Computed values

1. BaSr2RuO6 (P21/c, #14): r2SCAN slope of ln(magnetic moment) vs. ln(volume) 0.21, bulk modulus B 94.8 GPa
2. CuP2Se (Pbca, #61), N(Se) center: r2SCAN+rVV10 with HSE06 band edges charge-state transition level (0/1−) referenced to the VBM 0.74 eV, charge-state transition level (0/1−) under the CBM 0.72 eV
3. Sr2MgSbAs (Cmc21, #36), n-type carriers: r2SCAN+SOC S (300 K, doping 1e+18 cm⁻³) -405 uV/K, S (300 K, doping 1e+19 cm⁻³) -216 uV/K, S (300 K, doping 1e+20 cm⁻³) -78 uV/K, S (300 K, doping 1e+21 cm⁻³) -37 uV/K
4. (101) Ba2Zn3As2O2 surface (I4/mmm, #139), outermost layer As, subsurface Zn, from the bulk band edges: r2SCAN surface ionization potential (IP) 3.82 eV
5. MgHg3Se2Te2 (Cmm2, #35): evGW0@r2SCAN calculated smallest direct gap 0.593 eV
6. Pnma GeSe(100) on F-43m BP(110): r2SCAN+rVV10 work of separation 1.10 J m⁻², shortest nearest-neighbor distance across the interface 2.05 Å, interfacial dipole energy -1.23 eV
7. C16H12N2S2 (P21/m, #11): r2SCAN+rVV10 enthalpy of formation 0.05 eV atom⁻¹
8. KNa2RuCl6 (R3): r2SCAN+rVV10 energy separation to the next valence band of the same spin 0.01 eV
9. MgZn3O4 (Pmn21, #31), N(O) center, site 2a at 0 0.17 0.62: r2SCAN with HSE06 band edges (remark: further charges may be stable) spectral width of the emission at T = 300 K (h⁺ capture, initial q = -1) 0.47 eV
10. CuAu6Al2 (Fmmm, #69): r2SCAN plasma frequency ωp 7.69 eV, rms Fermi velocity ⟨v_F²⟩^(1/2) 11.6 ×10⁵ m/s, electrical resistivity times electron MFP 9.96 ×10⁻¹⁶ Ω m², lowest free-carrier plasma energy 7.64 eV, largest principal plasma frequency 7.74 eV, resistivity scaling figure of merit ρλ for the best axis 9.67 ×10⁻¹⁶ Ω m²
11. Hf3Au (P4/mmm, #123): LDA near-Fermi-level density of states (DOS, window half-width ≈ 0.2 eV) 0.810 states/eV per atom, Fermi-surface average of vF 2.851 10⁵ m/s
12. HfTiN (Cmmm, #65): r2SCAN bulk modulus K 208 GPa
13. MnHfF6 (R-3): r2SCAN (remark: doubtful: the cell may not be fully relaxed) density ρ 4.210 g cm⁻³, a 5.779 Å, cell length c 14.21 Å [experiment: c = 14.11 Å (LiSbF6 type, low-temperature form, at or below 185 K); MnHfF6 (Fm-3m): density = 4.25 g/cm³ (X-ray density, X-ray powder diffraction)]
14. VMn2 (I4/mmm, #139): PBEsol+DMFT at 600 K with a fixed double counting smaller of the magnetic-ion shares of the valence and conduction band edge states in DMFT, taken as 0 when no gap exists or a wide band sets it 0.00 %
15. Ba2Pt6GaAl (R-3m, #166): r2SCAN size of the Ga NMR quadrupolar coupling CQ 59.4 MHz, frequency of the uppermost Ga NQR line 29.7 MHz, Vzz(Al) -4.61 ×10²¹ V/m², η of the EFG at Al 0.00, size of the Al NMR quadrupolar coupling CQ 16.3 MHz, frequency of the uppermost Al NQR line 4.90 MHz
16. Hf4Ta2TlPbB8 (Pmm2, #25): r2SCAN average volume per atom 13.4 Å³/atom
17. KY2Ti2O5S2 (P4/mmm, #123): r2SCAN site-averaged Ti spin moment (incl. induced contributions) 0.50 μB
18. Y2CuAu3Ge4 (P-4m2, #115): r2SCAN ε2^inter(0.5 eV) 49, ε2^inter(0.75 eV) 32, ε2^inter(1 eV) 23, ε2^inter(1.25 eV) 32, ε2^inter(1.5 eV) 32, ε2^inter(2 eV) 23
19. Sr3LuScO6 (R-3c, #167): r2SCAN enthalpy of formation -3.37 eV atom⁻¹
20. Ni2GeO4 (Fd-3m, #227), Zr(Ni) center, 1 in 8: PBE0 (remark: doubtful: the moment doesn't fit the electron count, so bands are partly filled on this k-mesh) calculated max. energy gap near EF 3.112 eV, calculated occupied-unoccupied gap 0.000 eV, net spin magnetic moment per cell 12.5 μB, highest spin magnetic moment among all atomic sites 1.734 μB
21. AgCd2GaS4 (I-42m), Cd vacancy, in the growth that favours it most: r2SCAN with HSE06 band edges (remark: further charges may be stable) formation energy at the VBM for charge state +4 2.48 eV, formation energy at the VBM for charge state +3 1.84 eV, formation energy at the VBM for charge state +2 1.60 eV, formation energy at the VBM for charge state +1 2.38 eV, formation energy at the VBM for charge state 0 2.35 eV, formation energy at the VBM for charge state -1 2.76 eV
22. Pb3Mg3(TeO6)(PO4)2 (P321, #150): r2SCAN (remark: without LO-TO splitting) highest Γ-point phonon frequency 1052 cm⁻¹
23. ScTiO (P4/nmm, #129): r2SCAN density ρ 4.51 g cm⁻³, formation energy ΔEcp relative to the most competing phases 29 meV per atom, atomisation energy per atom 5.97 eV atom⁻¹, N(EF) 0.61 per eV per atom
24. Sr3Ca12Y (P4/mmm, #123): r2SCAN average Sr Bader charge 0.85 e, average Ca Bader charge 0.09 e, average Y Bader charge -3.57 e